Simulation summary

Formula; Symmetry; Method; Result
ordered Ga0.25Al0.75N; Cm; r2SCAN; "minimum optical phonon frequency ω_min at the Γ point (imaginary modes negative) 185.5 cm^-1; average linear CTE at 300 K 2.927 ppm/K; Grüneisen γ(300 K) 0.756; C_P(T = 300 K) 31.16 J/(mol K); S at 298.15 K 22.72 J/(mol K)"
SrYNi2Ge4; Amm2; r2SCAN; "energy above the ground-state hull 20 meV atom⁻¹; cohesion energy 4.48 eV/atom; density of states at the Fermi level 0.37 per eV per atom; Sommerfeld constant without mass enhancement 7.04 mJ/(mol K²); ρ 6.53 g/cc"